Computed values

Heusler NbCo2Al (space group Fm-3m) was studied in DFT-HSE06, where its cell volume V (Z = 4) equals 211.3 Å³.
Rb2TlBiCl6 (space group Fm-3m) was studied in PET-OMAD-S (machine-learned potential), where its unit-cell volume (Z = 4) equals 1433 Å³.
Within r2SCAN+D3(BJ)-ATM+SOC, Ti4ZnAlN2 (space group P-6m2) is found to have a volume of the unit cell of 103.0 Å³ and a number of atoms in the cell of 8.
NbV3C4 (space group Pmmm) was studied in DFT-PBEsol, where its volume of the conventional unit cell (Z = 1) equals 74.95 Å³.
Within DFT-PBEsol, K2PbF2I4 (space group I4/mmm) is found to have a unit cell volume (Z = 2) of 613.6 Å³.
Within DFT-r2SCAN, Gd2Fe2Br (space group P63/mmc) is found to have a cell volume (10 atoms) of 222.6 Å³ and a volume per atom of 22.26 Å³.
NaLiHgTe2 (space group I-4m2) was studied in PET-MAD-S 1.6 (machine-learned potential), where its unit-cell volume (10 atoms) equals 290.8 Å³ and its volume per atom equals 29.08 Å³.
defect chalcopyrite CdIn2Te4 was studied in DFT (LDA), where its volume of the unit cell (14 atoms) equals 460.9 Å³.
UB (space group Amm2) was studied in DFT-r2SCAN, where its unit cell volume equals 212.8 Å³, its number of atoms in the cell equals 16 and its volume per atom equals 13.30 Å³.
Within DFT-PBE, CdHg2Zn3Se6 (space group Cm) is found to have a cell volume (Z = 2) of 645.7 Å³.
Within DFT-PBEsol, CeYRh2P2 (space group Pc) is found to have a unit-cell volume (12 atoms) of 220.0 Å³ and a volume per atom of 18.33 Å³.
Sn4Se4S (space group Cm) was studied in DFT-r2SCAN, where its volume of the conventional unit cell (Z = 2) equals 486.2 Å³.
Within DFT-r2SCAN, GaP2 (space group Pa-3) is found to have a volume of the conventional unit cell (Z = 4) of 214.6 Å³.
Within PET-MAD-S 1.6 (machine-learned potential), BaPtGe3 (space group I4mm) is found to have a volume of the conventional unit cell of 216.2 Å³, a number of formula units Z of 2 and a volume per atom of 21.62 Å³.
Within DFT-r2SCAN, ZnAl3O5 (space group P3) is found to have a unit-cell volume (Z = 8) of 661.0 Å³.
CuInTe2 (space group Pmn21) was studied in DFT-PBEsol, where its unit-cell volume (Z = 2) equals 237.2 Å³.
NaZnFeO3 (space group Cc) was studied in DFT-r2SCAN, where its conventional cell volume (24 atoms) equals 309.1 Å³ and its volume per atom equals 12.88 Å³.
Within mBEEF, Ti7Au (space group P4/mmm) is found to have a unit-cell volume (8 atoms) of 135.3 Å³ and a volume per atom of 16.92 Å³.
TiS2 (space group Pca21) was studied in DFT-r2SCAN, where its volume of the conventional unit cell (12 atoms) equals 209.2 Å³.
SrNpN3 (space group Ibam) was studied in DFT-r2SCAN, where its conventional cell volume equals 297.4 Å³ and its number of atoms in the cell equals 20.
Pb2LaS3 (space group P-3m1) was studied in MS-PBEl, where its unit cell volume (6 atoms) equals 169.7 Å³.
Within rVV10, Hf3TiSe8 (space group P2/m) is found to have a unit cell volume of 299.9 Å³, a number of formula units Z of 1 and a volume per atom of 24.99 Å³.
Within DFT-HSE06, Nb4W (space group P-1) is found to have a conventional cell volume (Z = 1) of 86.76 Å³ and a volume per atom of 17.35 Å³.
RbNaIrF6 (space group P312) was studied in DFT-r2SCAN, where its unit cell volume (9 atoms) equals 165.9 Å³ and its volume per atom equals 18.44 Å³.
Ca2SbF4 (space group R-3m) was studied in DFT-r2SCAN, where its unit cell volume (hexagonal axes) equals 1427 Å³ and its number of formula units Z equals 12.
Within DFT-PBEsol, NaCaSb (space group F-43m) is found to have a volume of the conventional unit cell of 389.4 Å³ and a number of atoms in the cell of 12.
Within PET-OMAD-S (machine-learned potential), CdHgSe2 (space group P-4m2) is found to have a unit cell volume of 113.8 Å³ and a number of formula units Z of 1.
Within r2SCANh, MnAlN2 (space group I-42d) is found to have a unit cell volume of 175.5 Å³ and a number of atoms in the cell of 16.
Within DFT-r2SCAN, Ge6Se5Te (space group C2/m) is found to have a unit cell volume (24 atoms) of 563.0 Å³ and a volume per atom of 23.46 Å³.
Within DFT-r2SCAN, Zr2Se2S (space group C2/c) is found to have a cell volume V of 447.8 Å³ and a number of atoms in the cell of 20.
Within vdW-DF-cx, CaLaZn (space group I4mm) is found to have a cell volume V (Z = 2) of 173.4 Å³.
LiMo2Ni7 (space group C2/m) was studied in DFT-r2SCAN, where its cell volume equals 463.2 Å³ and its number of atoms in the cell equals 40.